Calculated properties

compound & space group & case & measured & functional & remark & result \\
\hline
trigonal LaLuSc2Se6 & P3m1, #156 & - & - & DFT-PBEsol & - & lattice parameter along the a axis 4.394 Å; unit cell dimension c 14.73 Å; D_calc 5.915 g/cm3; average nearest-neighbor distance 2.770 Å; shortest La–neighbor distance in the first coordination shell 2.851 Å; maximum first-shell bond length around lanthanum 3.377 Å \\
Ba2PtSe & R-3m & at 600 K & - & r2SCAN+rVV10 & - & κL 1.4 W/m·K; isotope-pure lattice thermal conductivity (LTC) 1.4 W/m·K; lattice thermal conductivity κL for 100 nm grains 1.2 W/m·K; lattice thermal diffusivity (D_lat) 1.1 mm²/s; isochoric heat capacity Cv 1.21 MJ/(m³ K); heat-capacity-weighted phonon–phonon linewidth in per cent of frequency 3.2 \\
monoclinic Fe2Ni5(100) surface & C2/m, #12 & 10.0 Å film & - & DFT-PBEsol & - & γ_surf 2.6 J/m2 \\
triclinic C6H6B2F2O4 & P-1, #2 & - & - & rVV10 & - & calculated band gap 2.9 eV \\
orthorhombic CoFeBi2O8 & Cmmm, #65 & +1.5% biaxial strain in the (100) plane & - & DFT-PBEsol & - & density of states within about 0.4 eV of the Fermi energy 0.467 states/eV per atom; spin polarization around the Fermi energy -49.23 %; maximum site-projected spin moment 2.024 Bohr magnetons; E_strain 4.505 meV per atom; average in-plane stress (tensile positive) 4.472 GPa \\
PtCu5Al6 & Immm & - & - & DFT-r2SCAN & - & hyperbolic bandwidth 0.00 eV; interband ε2 averaged over 800–2500 nm 46 \\
P2O5 & Fdd2 & - & P2O5 (amorphous): optical gap = 8.6 eV (UV absorption edge) & DFT-HSE06 & - & calculated band gap 7.6 eV \\
S-Sb-As-Si glass (10 at.% Sb, 9 at.% As and 5 at.% Si, balance S) & - & - & - & a learned potential & the network and its density may be an artifact of the potential & mass density ρm 2.673 g/cm3; atomic density 36.022 atoms/nm³ \\